Simulation summary

[PBE] orthorhombic TiNbO₄ [#65]: cell volume V (Z = 2) = 136.1 Å³
[r²SCAN] tetragonal Cu₃ZnMn₂Ge₂Se₈ [#81]: cell volume V = 366.1 Å³, number of atoms in the cell = 16, volume per atom = 22.88 Å³